Ti8MoSb2 (space group Immm) was studied in r2SCAN meta-GGA, where its mean Bader charge (Ti) equals 0.75 e, its mean Bader charge (Mo) equals -2.18 e and its mean Bader charge (Sb) equals -1.89 e.
A phosphorus antisite on the indium site (P_In) in In7AlP8 (space group F-43m) (crystallographic site 4a located at 0, 0, 0) was studied in r2SCAN+rVV10 with HSE06 band edges (remark: further charges may be stable), where its transition level above valence band (+2/+1) equals 0.98 eV, its transition level below conduction band (+2/+1) equals 0.72 eV, its transition level above valence band (+1/0) equals 1.23 eV and its transition level below conduction band (+1/0) equals 0.47 eV.
BaMg6Hg4 (space group P-6m2) was studied in r2SCAN meta-GGA, where its formation energy equals -0.34 eV per atom.
Within r2SCAN meta-GGA, La3Pt2Si2N3 (space group I4/mmm) is found to have a states at Fermi level with spin-orbit coupling of 0.37 per eV per atom and a cohesive energy with spin-orbit coupling of 5.94 eV/atom.
Within HSE06+D3, Sn2TeBr2 (space group R-3m) is found to have a calculated band gap of 1.51 eV.
Na4LiF5 (space group Immm) was studied in r2SCAN meta-GGA, where its formation energy equals -2.96 eV per atom.
Within r2SCAN meta-GGA, BaPt2As2 (space group P21/m) is found to have a states at the Fermi level of 0.56 per eV per atom.
Y3MgC (space group Pm-3m) was studied in r2SCAN meta-GGA, where its permittivity at 633 nm (ε1) equals 9.3 and its permittivity at 633 nm (ε2) equals 14.
Sc3MnGa2 (space group Cmmm) was studied in r2SCAN meta-GGA (remark: metallic, and in good metals electrons carry most of the heat), where its bulk over shear modulus equals 1.95, its longitudinal sound speed equals 5.24 km/s, its transverse sound speed equals 2.89 km/s, its mean sound speed equals 3.22 km/s, its Debye temperature equals 360 K and its minimum lattice thermal conductivity equals 0.86 W/(m K).
YSc2N3 (space group P-3m1) was studied in r2SCAN + spin-orbit coupling (remark: The undoped crystal's own electrons and holes change the coefficient by 10 μV/K or more up to 10¹⁹ per cm³ at 600 K and up to 10²⁰ at 900 K, and the second set's often at heavier doping and lower temperature too. Those values, of which some even have their sign reversed, hang on the gap, and on giving electrons and holes the same relaxation time. r2SCAN usually makes a gap too narrow. HSE06 gives these bands a gap of 0.90 eV), where its undoped Seebeck coefficient (300 K) equals -281 μV/K, its undoped Seebeck coefficient (600 K) equals -153 μV/K and its undoped Seebeck coefficient (900 K) equals -109 μV/K.
Within r2SCAN meta-GGA, LaYNiPd (space group Amm2) is found to have a field gradient Vzz (Ni) of 4.52 ×10²¹ V/m², a field gradient's asymmetry (Ni) of 0.94, a quadrupole coupling size (Ni) of 17.7 MHz, a highest NQR line (Ni) of 10.1 MHz, a field gradient Vzz (Pd) of 8.30 ×10²¹ V/m² and a field gradient's asymmetry (Pd) of 0.51.
Within HSE06 + spin-orbit coupling, HfTi2Ni2Pd2As4 (space group Pm) is found to have a undoped carriers of each sign (300 K) of 1.2e+20 per cm³, a undoped carriers of each sign (600 K) of 2e+20 per cm³ and a undoped carriers of each sign (900 K) of 3.3e+20 per cm³.
Within r2SCAN meta-GGA, NiGeTe (space group Pmn21) is found to have a nearest neighbours (Ni–Ge) of 2.40 Å and a nearest neighbours (Ni–Te) of 2.52 Å.
Conduction electrons in Cu2ZnGeTe2S2 (space group C2) was studied in r2SCAN + spin-orbit coupling (remark: The undoped crystal's own electrons and holes change the coefficient by 10 μV/K or more up to 10¹⁸ per cm³ at 600 K and up to 10¹⁹ at 900 K, and the second set's often at heavier doping and lower temperature too. Those values hang on the gap, and on giving electrons and holes the same relaxation time. r2SCAN usually makes a gap too narrow. HSE06 gives these bands a gap of 0.93 eV), where its highest power factor over relaxation time (300 K) equals 5.3 ×10¹⁰ W/(m K² s), its highest power factor over relaxation time (600 K) equals 15 ×10¹⁰ W/(m K² s) and its highest power factor over relaxation time (900 K) equals 25 ×10¹⁰ W/(m K² s).
Within r2SCAN + spin-orbit coupling, orthorhombic BaSi2 (remark: The undoped crystal's own electrons and holes change the coefficient by 10 μV/K or more up to 10¹⁸ per cm³ at 900 K, and the second set's often at heavier doping and lower temperature too. Those values hang on the gap, and on giving electrons and holes the same relaxation time. r2SCAN usually makes a gap too narrow. HSE06 gives these bands a gap of 1.28 eV) is found to have a undoped Seebeck coefficient (a, 600 K) of 458 μV/K, a undoped Seebeck coefficient (a, 900 K) of 296 μV/K, a undoped Seebeck coefficient (b, 600 K) of -437 μV/K, a undoped Seebeck coefficient (b, 900 K) of -444 μV/K, a undoped Seebeck coefficient (c, 600 K) of -275 μV/K and a undoped Seebeck coefficient (c, 900 K) of -295 μV/K.
amorphous 77.3TiO2–14.7Ta2O5–8La2O3 (mol%) was studied in r2SCAN+rVV10 (remark: a learned potential made the glass), where its mean Born charge (La) equals 4.64 e, its mean Born charge (O) equals -2.57 e, its mean Born charge (Ta) equals 6.13 e and its mean Born charge (Ti) equals 5.06 e.
Ba2Sn3S8 (space group C2/m) (600 K) was studied in r2SCAN+rVV10, where its lattice thermal conductivity within one 100 nm grain (a) equals 0.88 W/(m K), its lattice thermal conductivity within one 100 nm grain (b) equals 0.90 W/(m K) and its lattice thermal conductivity within one 100 nm grain (c) equals 1.2 W/(m K).
Ca2ZnIn2 (space group Amm2) was studied in r2SCAN meta-GGA (remark: metallic, and in good metals electrons carry most of the heat), where its bulk over shear modulus equals 1.71, its longitudinal sound speed equals 3.83 km/s, its transverse sound speed equals 2.20 km/s, its mean sound speed equals 2.44 km/s, its Debye temperature equals 246 K and its minimum lattice thermal conductivity equals 0.52 W/(m K).
Within r2SCAN meta-GGA, ScCu2Ge2 (space group I4/mmm) is found to have a nearest neighbours (Ge–Ge) of 2.38 Å, a nearest neighbours (Cu–Ge) of 2.40 Å and a nearest neighbours (Sc–Ge) of 2.99 Å.
Within r2SCAN meta-GGA, CoNi (space group P-6m2) is found to have a magnetisation of 1.41 T and a spin polarisation at Fermi level of -71 %. Experimentally, CoNi (Fm-3m) has a saturation moment per atom of 1.2 μB (extrapolated to 0 K and infinite field, magnetic induction).
The (116) facet of MoPd7 (space group I4/mmm) was studied in r2SCAN meta-GGA, where its surface energy equals 1.75 J/m².
Within r2SCAN+rVV10, CuAu3Ga3AlTe8 (space group P2) is found to have a formation energy of -0.26 eV per atom.
Within r2SCAN + spin-orbit coupling, holes in Sr2AlO3F (space group P4/nmm) is found to have a Seebeck coefficient at 300 K (doping 1e+18 per cm³) of 596 μV/K, a Seebeck coefficient at 300 K (doping 1e+19 per cm³) of 397 μV/K, a Seebeck coefficient at 300 K (doping 1e+20 per cm³) of 200 μV/K and a Seebeck coefficient at 300 K (doping 1e+21 per cm³) of 39 μV/K.
Within HSE06+D3, Ag2SnBr6 (space group R-3) (at 4 GPa) (remark: without LO-TO splitting) is found to have a highest zone-center phonon frequency of 225 cm⁻¹.